Computed values

NaTaOCl₄ (C2) / rVV10 / shortest O–neighbor distance in the first coordination shell 1.898 angstrom / longest center-to-vertex distance in the O coordination polyhedron 1.982 angstrom
2H-SiC (P63mc), holes / HSE06+SOC / Seebeck coefficient (1e+18 cm⁻³ doping, 600 K) 670 uV/K / Seebeck coefficient (1e+19 cm⁻³ doping, 600 K) 472 uV/K / Seebeck coefficient (1e+20 cm⁻³ doping, 600 K) 278 uV/K / Seebeck coefficient (1e+21 cm⁻³ doping, 600 K) 113 uV/K
Ba3AgNb2O9 (C2/m) / r²SCAN / calculated E_gap 0.72 eV
Zr₆GaP₂ (P-62m) / r²SCAN / bare conduction-electron plasma energy E_p 2.37 eV / smallest principal value of unscreened ħω_p 1.72 eV / lowest volume plasmon energy E_p 17.68 eV / −Re(ε)/Im(ε) at a wavelength of 633 nm 0.25 / solar absorptance of an opaque sample 44 % / VLT (10 nm film) 23 %
Cs₃TaS₂Se₂ (Fmm2) / r²SCAN / ε(0) 6.8
tin(II) oxide carbodiimide (Sn₂O(CN₂)) (Pccn), electrons in the conduction band / HSE06+SOC / Seebeck coefficient (1e+18 cm⁻³ doping, 900 K) -634 uV/K / Seebeck coefficient (1e+19 cm⁻³ doping, 900 K) -436 uV/K / Seebeck coefficient (1e+20 cm⁻³ doping, 900 K) -248 uV/K / Seebeck coefficient (1e+21 cm⁻³ doping, 900 K) -105 uV/K
Ca₇SnGe₈F₄₈ (R3) / r²SCAN / density 3.42 g/cm^3 / energy above the lowest-energy combination of other phases 5 meV atom⁻¹ / cohesive energy 4.63 eV atom⁻¹
C₁₆H₁₀CdN₄O₄S₂ (P-1) / r²SCAN+rVV10 / energy offset between the first and second valence bands 0.11 eV
Mn₂Pd₃ (I4/mmm) / r²SCAN / shear modulus μ 63.1 GPa / tensile modulus 166 GPa / Poisson's coefficient ν 0.31 / density 9.65 g/cm^3 / bulk modulus of elasticity 147 GPa / universal anisotropy index (5G_V/G_R + K_V/K_R − 6) 1.0
YBiO₃ (Pnma), Bi self-interstitial (Biᵢ) / DD-RSH-CAM (remark: further charges may be stable) / (3+/5+) level relative to the valence band maximum 0.81 eV / (3+/5+) level's depth below the conduction band minimum 3.72 eV / (+/3+) level relative to the valence band maximum 1.96 eV / (+/3+) level's depth below the conduction band minimum 2.57 eV / (3-/+) level relative to the valence band maximum 2.72 eV / (3-/+) level's depth below the conduction band minimum 1.81 eV
ordered Sr₀.₅Ca₀.₅HfO₃ (Imm2), electrons in the conduction band / HSE06+SOC / Seebeck coefficient (1e+18 cm⁻³ doping, 600 K) -545 uV/K / Seebeck coefficient (1e+19 cm⁻³ doping, 600 K) -348 uV/K / Seebeck coefficient (1e+20 cm⁻³ doping, 600 K) -166 uV/K / Seebeck coefficient (1e+21 cm⁻³ doping, 600 K) -64 uV/K
NiCo₃Te₈ (R-3m) / r²SCAN+rVV10 / plasma frequency ω_p 3.64 eV / rms electron group velocity at E_F 5.56 ×10⁵ m/s / ρ_0λ product 22.3 ×10⁻¹⁶ Ω m² / min. plasma freq. 2.06 eV / maximum plasma frequency 4.21 eV / ρ × λ (best axis) 16.8 ×10⁻¹⁶ Ω m²